* Ta-Fe-Ir compound TaFeIr2 (space group P4/mmm): r2SCAN N(E_F) 0.38 per eV per atom
* Y-Ag-Sn compound YAg2Sn2 (space group P4/nmm): r2SCAN N(E_F) 0.30 per eV per atom
* Rh-Pd-Pt-Sn compound RhPdPtSn (space group F-43m): r2SCAN N(E_F) 0.36 per eV per atom
* manganese nickel silicide MnNi12Si3 (space group P4/mmm): r2SCAN N(E_F) 0.61 per eV per atom
* Fr2CuBrCl3 (space group I4mm): r2SCAN+rVV10 N(E_F) 0.12 per eV per atom
* BaAt3 (space group P21/m): r2SCAN+rVV10 N(E_F) 0.12 per eV per atom
* yttrium iron copper carbide Y2FeCuC (space group P4/mmm): r2SCAN N(E_F) 0.40 per eV per atom
* ScRu2IrC (space group P4/mmm): r2SCAN N(E_F) 0.29 per eV per atom
* yttrium zinc sulfide Y4ZnS2 (space group Cmcm): r2SCAN N(E_F) 0.74 per eV per atom
* Sc-Ga-Al compound ScGa3Al2 (space group Cmmm): r2SCAN N(E_F) 0.31 per eV per atom
* nickel iridium antimonide Ni2IrSb6 (space group P-31m): r2SCAN N(E_F) 0.29 per eV per atom
* Y-Sc-Pt compound YSc4Pt5 (space group P4/mmm): r2SCAN N(E_F) 0.45 per eV per atom
* Y2RuGa3 (space group P63/mmc): r2SCAN N(E_F) 0.37 per eV per atom
* titanium cobalt boride TiCoB (space group P-62m): r2SCAN N(E_F) 0.27 per eV per atom
* BaSrIn (space group Pnma): r2SCAN N(E_F) 1.29 per eV per atom
* Lu2CTe (space group P6_3/mmc): r2SCAN N(E_F) 0.12 per eV per atom
* Mn-Pt-Cu compound MnPt6Cu (space group P4/mmm): r2SCAN N(E_F) 0.81 per eV per atom
* barium rhodium iodide Ba5RhI5 (space group C2/m): r2SCAN+rVV10 N(E_F) 0.32 per eV per atom
* europium yttrium telluride EuY2Te4 (space group P2/m): r2SCAN+rVV10 N(E_F) 0.16 per eV per atom
* Y-Mg-Pt-In compound Y3Mg2Pt3In (space group Amm2): r2SCAN N(E_F) 0.67 per eV per atom
* ScGa2Si (space group P4/mmm): r2SCAN N(E_F) 0.34 per eV per atom
* Y4Ru3Au (space group P4/mmm): r2SCAN N(E_F) 0.42 per eV per atom
* Pu-Ni-Ir compound PuNiIr (space group Imma): r2SCAN N(E_F) 1.17 per eV per atom
* V-Co-Pt compound VCo2Pt8 (space group C2/m): r2SCAN N(E_F) 0.91 per eV per atom
* scandium cobalt arsenide ScCoAs (space group Pnma): r2SCAN N(E_F) 0.19 per eV per atom
* Y-Zr-In compound Y12ZrIn3 (space group P4/mmm): r2SCAN N(E_F) 0.82 per eV per atom
* Ta3S5 (space group P1): r2SCAN N(E_F) 0.047 per eV per atom
* Ag-Au-Ga compound Ag4Au3Ga2 (space group C2/m): r2SCAN N(E_F) 0.25 per eV per atom
* CuAg5Ga4 (space group C2/m): r2SCAN N(E_F) 0.27 per eV per atom
* lanthanum palladium oxide La3PdO (space group Pnma): r2SCAN N(E_F) 0.74 per eV per atom
* TiV5 (space group C2/m): r2SCAN N(E_F) 0.89 per eV per atom
* lanthanum scandium nickel silicide LaScNi2Si2 (space group P-3m1): r2SCAN N(E_F) 0.41 per eV per atom